CaPt3Ge [#129] by r²SCAN+rVV10 → magnetic moment 0.00 μB per formula unit
SiTe4 [#81] by r²SCAN → magnetic moment 0.00 μB per formula unit
GdPt [#62] by vdW-DF-cx → magnetic moment 7.1 μB per formula unit
K2Ni2TeO6 [#63] by r²SCAN+U → magnetic moment 0.00 μB per formula unit
V5NiSi2 [P-4m2] by PBEsol → magnetic moment 0.00 μB per formula unit
Ba3SeF4 [#166] by r²SCANh → magnetic moment 0.00 μB per formula unit
beta-selenium dioxide [#26] by optB86b-vdW → magnetic moment 0.00 μB per formula unit
Sr2Ga7Ge [#115] by r²SCAN+rVV10 → magnetic moment 0.00 μB per formula unit
ScMn3Cu12 [P4/mmm] by PBEsol (remark: not the ground state) → magnetic moment 12.23 μB per formula unit
LaFe2Al [#51] by r²SCAN → magnetic moment 0.00 μB per formula unit
VMnP [#62] by r²SCAN → magnetic moment 0.00 μB per formula unit
cubic cobalt(II) oxide [#225] by r²SCAN0 (remark: in its own antiferromagnetic order) → magnetic moment 0.00 μB per formula unit
V2O2IBr [#25] by r²SCAN+U+rVV10 → magnetic moment 0.00 μB per formula unit
VZr2Se5S [#8] by r²SCAN (remark: another spin order may be lower) → magnetic moment 1.09 μB per formula unit
Al2TaO5F [#31] by r²SCAN+D4 → magnetic moment 0.00 μB per formula unit
MnS (manganese sulfide) [#225] by PBE (remark: not the ground state) → magnetic moment 4.79 μB per formula unit
SrCa2GeI2 [#22] by r²SCAN+rVV10 → magnetic moment 0.00 μB per formula unit
Cd3Te2Se [Cc] by r²SCAN → magnetic moment 0.00 μB per formula unit
CaLa8Co2 [#12] by r²SCAN → magnetic moment 0.00 μB per formula unit
HgNp2Cl7 [Cmmm] by r²SCAN+rVV10 → magnetic moment 0.00 μB per formula unit
CaCrSiO5 [C2/c] by r²SCAN+U → magnetic moment 2.0 μB per formula unit
CaFeO2Cl [#12] by r²SCAN → magnetic moment 0.00 μB per formula unit
Li2CrF6 [#14] by r²SCAN+U → magnetic moment 2.00 μB per formula unit
Ag2TeI6 [#12] by r²SCAN → magnetic moment 0.00 μB per formula unit